Simulation summary

Crystal, Space group, Method, Result
ZrPdZn2, Pmmn, r2SCAN, bare intraband plasma frequency ħω_p 3.47 eV; lowest principal unscreened plasma frequency 2.80 eV; lowest plasmon frequency 13.90 eV; solar absorptance at zero transmittance 47 %; daylight transmittance of a 10 nm film 22 %; hyperbolic bandwidth 0.00 eV
MgAg2Zn2Ga2, C2/m, r2SCAN, bare intraband plasma frequency ħω_p 7.49 eV; lowest principal unscreened plasma frequency 5.25 eV; lowest plasmon frequency 12.19 eV; −Re(ε)/Im(ε) at a wavelength of 633 nm 1.2; solar absorptance at zero transmittance 20 %; daylight transmittance of a 10 nm film 19 %
ScGa3, P6_3/mmc, r2SCAN, bare intraband plasma frequency ħω_p 4.81 eV; lowest principal unscreened plasma frequency 4.27 eV; lowest plasmon frequency 14.52 eV; solar absorptance at zero transmittance 34 %; daylight transmittance of a 10 nm film 10 %; hyperbolic bandwidth 0.00 eV
Nb4GaSnC2, P-6m2, r2SCAN, bare intraband plasma frequency ħω_p 4.82 eV; lowest principal unscreened plasma frequency 2.61 eV; lowest plasmon frequency 18.16 eV; solar absorptance at zero transmittance 43 %; daylight transmittance of a 10 nm film 25 %; hyperbolic bandwidth 0.00 eV
Sr2Pd4Zn5, Fmmm, r2SCAN, bare intraband plasma frequency ħω_p 3.86 eV; lowest principal unscreened plasma frequency 2.74 eV; lowest plasmon frequency 7.00 eV; −Re(ε)/Im(ε) at a wavelength of 633 nm 0.92; solar absorptance at zero transmittance 35 %; daylight transmittance of a 10 nm film 40 %
LaAu10Bi, Pmmm, r2SCAN, bare intraband plasma frequency ħω_p 4.04 eV; lowest principal unscreened plasma frequency 3.31 eV; lowest plasmon frequency 10.49 eV; −Re(ε)/Im(ε) at a wavelength of 633 nm 0.41; solar absorptance at zero transmittance 37 %; daylight transmittance of a 10 nm film 29 %
Hf2Cu, C2/m, r2SCAN, bare intraband plasma frequency ħω_p 2.95 eV; lowest principal unscreened plasma frequency 2.36 eV; lowest plasmon frequency 15.71 eV; −Re(ε)/Im(ε) at a wavelength of 633 nm 0.19; solar absorptance at zero transmittance 41 %; daylight transmittance of a 10 nm film 24 %
Hf2ZnIn, P4/mmm, r2SCAN, bare intraband plasma frequency ħω_p 4.55 eV; lowest principal unscreened plasma frequency 3.38 eV; lowest plasmon frequency 14.10 eV; solar absorptance at zero transmittance 44 %; daylight transmittance of a 10 nm film 31 %; hyperbolic bandwidth 0.00 eV
Pt2RhTe6, C2/m, r²SCAN+rVV10, bare intraband plasma frequency ħω_p 2.43 eV; lowest principal unscreened plasma frequency 2.02 eV; lowest plasmon frequency 18.50 eV; solar absorptance at zero transmittance 52 %; daylight transmittance of a 10 nm film 24 %; hyperbolic bandwidth 0.00 eV
Ca2Rh5GaB2, P4/mbm, r2SCAN, bare intraband plasma frequency ħω_p 3.66 eV; lowest principal unscreened plasma frequency 3.36 eV; lowest plasmon frequency 13.17 eV; solar absorptance at zero transmittance 47 %; daylight transmittance of a 10 nm film 31 %; hyperbolic bandwidth 0.00 eV
Zr2CN, R-3m, r2SCAN, bare intraband plasma frequency ħω_p 6.55 eV; lowest principal unscreened plasma frequency 6.38 eV; lowest plasmon frequency 15.28 eV; −Re(ε)/Im(ε) at a wavelength of 633 nm 0.45; solar absorptance at zero transmittance 42 %; daylight transmittance of a 10 nm film 71 %
Ba2CaPd3Sb4, P-4m2, r²SCAN+rVV10, bare intraband plasma frequency ħω_p 3.13 eV; lowest principal unscreened plasma frequency 1.62 eV; lowest plasmon frequency 11.71 eV; solar absorptance at zero transmittance 52 %; daylight transmittance of a 10 nm film 48 %; hyperbolic bandwidth 0.00 eV
La4Pd12Si, Im-3m, r2SCAN, bare intraband plasma frequency ħω_p 3.36 eV; lowest plasmon frequency 10.62 eV; solar absorptance at zero transmittance 51 %; daylight transmittance of a 10 nm film 25 %; average interband ε₂ between 800 and 2500 nm 23
La2Ni2Pd, P4/mbm, r2SCAN, bare intraband plasma frequency ħω_p 3.50 eV; lowest principal unscreened plasma frequency 3.24 eV; lowest plasmon frequency 11.18 eV; −Re(ε)/Im(ε) at a wavelength of 633 nm 0.07; solar absorptance at zero transmittance 41 %; daylight transmittance of a 10 nm film 22 %
YMgZr2, P4mm, r2SCAN, bare intraband plasma frequency ħω_p 3.05 eV; lowest principal unscreened plasma frequency 2.41 eV; lowest plasmon frequency 13.61 eV; −Re(ε)/Im(ε) at a wavelength of 633 nm 0.29; solar absorptance at zero transmittance 38 %; daylight transmittance of a 10 nm film 24 %
Fe4Rh5, I4/mmm, r2SCAN, bare intraband plasma frequency ħω_p 4.44 eV; lowest principal unscreened plasma frequency 3.95 eV; lowest plasmon frequency 23.98 eV; −Re(ε)/Im(ε) at a wavelength of 633 nm 0.19; solar absorptance at zero transmittance 30 %; daylight transmittance of a 10 nm film 11 %